| formula | symmetry | case | theory | remark | result |
|---|---|---|---|---|---|
| orthorhombic Ir₂S₃ | No. 60 | electrons in the conduction band | r2SCAN+SOC | The undoped crystal's own electrons and holes change the coefficient by 10 μV/K or more up to 10¹⁹ per cm³ at 900 K, and the second set's often at heavier doping and lower temperature too. Those values hang on the gap, and on giving electrons and holes the same relaxation time. r2SCAN usually makes a gap too narrow | thermoelectric power (TEP) at 300 K with doping of 1e+18 per cubic centimetre -670 μV K⁻¹; thermoelectric power (TEP) at 300 K with doping of 1e+19 per cubic centimetre -473 μV K⁻¹; thermoelectric power (TEP) at 300 K with doping of 1e+20 per cubic centimetre -282 μV K⁻¹; thermoelectric power (TEP) at 300 K with doping of 1e+21 per cubic centimetre -114 μV K⁻¹ |
| hexagonal TlZr₁₂MgC₆Te₄ | No. 174 | - | a learned potential, on a structure that the potential relaxed and DFT didn't | - | V_MLIP (MLIP-relaxed geometry, not DFT-relaxed) 17.85 Å^3/atom; MLFF formation energy E_form of the MLFF-optimised structure without DFT re-optimisation -0.933 eV per atom; machine-learned force field energy above the hull of competing phases (MLFF-optimised geometry, not optimised by DFT) 39 meV/atom |
| orthorhombic V₂MnO₅ | No. 63 | absolute temperature 600 K | r2SCAN+U | - | frequency ω at which the normalized cumulative κL reaches 50% 79 cm-1; frequency ω at which the normalized cumulative κL reaches 90% 253 cm-1 |
| orthorhombic Cd₂MgSe₂S | No. 36 | - | phonons at Γ and the response to a field (r2SCAN+rVV10) | - | low-frequency dielectric constant used as input to AMSET 8.3; effective polar-optical-phonon (POP) energy 31 meV |
| monoclinic PtRhSb₆ | No. 12 | - | r2SCAN+rVV10 | - | Rh 4d projected DOS at the Fermi level (states/eV per Rh atom) 0.70; Pt 5d projected DOS at the Fermi level (states/eV per Pt atom) 0.49; Sb 5s projected DOS at the Fermi level (states/eV per Sb atom) 0.13; Sb 5p projected DOS at the Fermi level (states/eV per Sb atom) 0.32 |
| EuPSe3 | P21/c | - | r2SCAN+rVV10 | - | elastic constant C11 50.2 GPa; elastic constant C12 26.4 GPa; elastic constant C13 25.5 GPa; elastic constant C22 52.0 GPa; elastic constant C23 29.9 GPa; elastic constant C33 55.6 GPa |
| orthorhombic PuNiCsS₃ | No. 63 | - | r2SCAN+rVV10 | - | mean atoms-in-molecules (AIM) basin volume for Cs 35.7 Å^3; mean atoms-in-molecules (AIM) basin volume for Ni 13.0 Å^3; mean atoms-in-molecules (AIM) basin volume for Pu 18.7 Å^3; mean atoms-in-molecules (AIM) basin volume for S 28.7 Å^3 |
| Heusler GaMnCo₂ | - | +1% (111) biaxial strain | DFT (r2SCAN) | - | softest optical mode frequency at q = 0 (negative if unstable) 214.9 cm-1 |
| ScPo | P63/mmc | (20-21) surface | DFT-PBEsol | - | vacuum work function 3.3 eV |
| orthorhombic Sb₇O₆F₉ | No. 39 | - | r2SCAN+rVV10 | - | number of electrons in occupied 2p states per F atom 5.6; occupied F 2p band center relative to the valence band maximum -4.40 eV |
| tetragonal AlZn₇Ca₂ | No. 115 | fixed Sr₂Zn₇Al cell | hybrid DFT (HSE06) | - | theoretical energy gap 0.0 eV |
| trigonal InScCu₂O₄ | No. 164 | - | r2SCAN+SOC | The undoped crystal's own electrons and holes change the coefficient by 10 μV/K or more up to 10¹⁹ per cm³ at 900 K, and the second set's often at heavier doping and lower temperature too. Those values hang on the gap, and on giving electrons and holes the same relaxation time. r2SCAN usually makes a gap too narrow. HSE06 gives these bands a gap of 2.10 eV | ni(600 K) 1.2e+16 cm⁻³; ni(900 K) 5.9e+17 cm⁻³ |
| monoclinic Cr₂Tl₂GeTe₆ | No. 12 | - | r2SCAN+rVV10 | - | number of electrons in occupied 6s states per Tl atom 1.8; normalized first moment of the occupied Tl 6s projected density of states about EF -5.17 eV; number of electrons in occupied 6p states per Tl atom 1.2; number of electrons in occupied 3d states per Cr atom 4.9; normalized first moment of the occupied Cr 3d projected density of states about EF -2.07 eV; number of electrons in occupied 4s states per Ge atom 1.7 |
| monoclinic PuBa₂K₃O₆ | No. 12 | - | r2SCAN+U | - | magnetic moment per atom 0.2 Bohr magnetons per atom |
| orthorhombic Nb₂HfSb | No. 63 | - | DFT (r2SCAN) | - | free-carrier plasma energy without interband screening 3.41 eV; smallest eigenvalue of the unscreened plasma frequency tensor 2.50 eV; lowest bulk plasmon energy 19.21 eV; solar-weighted absorptance of an optically thick sample 43 %; daylight transmittance of a 10 nm film 23 %; hyperbolic spectral bandwidth Δ(ħω) 0.00 eV |
| Hf2Zr6Pd3Ag | P4/mmm | - | DFT (r2SCAN) | metallic, and in good metals electrons carry most of the heat | ratio of bulk to shear moduli (K/G) 2.51; longitudinal sound velocity 4.60 km s⁻¹; shear wave velocity 2.34 km s⁻¹; average sound velocity 2.63 km s⁻¹; TD 287 K; κL,min 0.70 W/mK |
| Li3Ni3MnO8 | P-1 | - | hybrid DFT (HSE06) | - | maximum absolute local magnetic moment on Mn (atomic-sphere integration) 2.67 μB; maximum absolute local magnetic moment on Ni (atomic-sphere integration) 1.69 μB |
| hexagonal In₃Cu₂Au₃Pd | No. 189 | neutral Cuᵢ center, 27 atoms per supercell | WC | - | mean density of states in a window of roughly ±0.4 eV centred on EF 0.320 states/eV per atom |
| monolayer WS2 on As(01-12) | - | - | r2SCAN+rVV10 | - | unrelaxed work of separation W_sep 0.376 J/m²; interfacial spacing 3.259 Å; contact work function 4.578 eV; vacuum level with the sheet relative to that without it -0.109 eV |
| monoclinic Sr₂HgB₂O₆ | No. 12 | - | DFT (r2SCAN) | - | convex hull distance ΔE_hull 46 meV/atom; E_coh 5.55 eV per atom; mass per unit volume 5.83 g/cc; spin-orbit-corrected formation energy per atom -2.503 eV per atom |
| monoclinic PtCuSr₂O₆ | No. 14 | - | r2SCAN+U | - | magnetic moment per atom 0.3 Bohr magnetons per atom |
| tetragonal AuRh₂Nb | No. 123 | - | DFT (r2SCAN) | - | free-carrier plasma energy without interband screening 3.26 eV; smallest eigenvalue of the unscreened plasma frequency tensor 3.00 eV; lowest bulk plasmon energy 12.43 eV; solar-weighted absorptance of an optically thick sample 37 %; daylight transmittance of a 10 nm film 8 %; hyperbolic spectral bandwidth Δ(ħω) 0.00 eV |
| tetragonal PdMoTi₂ | No. 123 | - | hybrid DFT (HSE06) | - | theoretical energy gap 0.0 eV |
| monoclinic VNpRbO₆ | No. 5 | - | DFT (r2SCAN) | - | Np local moment 0.80 μB |
| tetragonal Al₂GeTe | No. 122 | absolute temperature 600 K | r2SCAN+rVV10 | - | 50% thermal conductivity accumulation frequency at 100 nm grain size 60 cm-1; 90% thermal conductivity accumulation frequency at 100 nm grain size 108 cm-1 |
| silicon-selenium glass (29 at.% Si and 71 at.% Se) | - | - | r2SCAN+rVV10 | a learned potential made the glass | average Born effective charge of Se -0.90 e; average Born effective charge of Si 2.21 e |
| tetragonal CoK₅O₂Se | No. 123 | - | r2SCAN+rVV10 | - | electron eff. mass (ab plane) 0.79 m_0; electron effective mass along the c axis 1.4 m_0 |
| monoclinic V₂TiAg₂Te₆ | No. 12 | - | r2SCAN+rVV10 | - | magnetic moment per atom 0.4 Bohr magnetons per atom |
| tetragonal Bi₄Sr₈OF₂ | No. 139 | - | hybrid DFT (HSE06) | - | theoretical largest energy gap near the Fermi level 1.468 eV; theoretical ε(lowest unoccupied) − ε(highest occupied) 1.468 eV |
| orthorhombic Bi₄InCa | No. 63 | - | r2SCAN+rVV10 | - | normalized first moment of the occupied Bi 6p projected density of states about EF -2.58 eV |
| monoclinic Fe₆Ge₅ | No. 12 | - | DFT (r2SCAN) | - | formation enthalpy 0.0 eV per atom |
| BaCd2 | Imma | - | DFT (r2SCAN) | - | bulk modulus B 30 GPa |